DFT results

hexagonal FeInO3 (P63/mmc) was studied in r2SCAN+U, where its bulk modulus divided by modulus of rigidity equals 2.52, its longitudinal speed of sound equals 6.84 km s⁻¹, its sound velocity v_T (shear mode) equals 3.49 km s⁻¹, its v_m equals 3.91 km s⁻¹, its Debye temperature (Θ_D) equals 510 K and its lower limit of lattice thermal conductivity equals 1.5 W/mK.
Au2BaO3SeSi (P1) was studied in SevenNet-0 (machine-learned potential) (remark: without LO-TO splitting), where its ω_max(Γ) equals 832 cm⁻¹.
omega-iron was studied in DFT-r2SCAN, where its volume-normalised absorption cross-section of a small spherical particle in water over 400–700 nm equals 14 μm²/μm³ and its volume-normalised absorption cross-section of a small spherical particle in water over 700–1350 nm equals 6.5 μm²/μm³.
P2Pd5Y (Immm) was studied in DFT-r2SCAN, where its elastic stiffness constant C44 equals 1.0 GPa, its elastic stiffness constant C55 equals 49.2 GPa and its elastic stiffness constant C66 equals 50.1 GPa.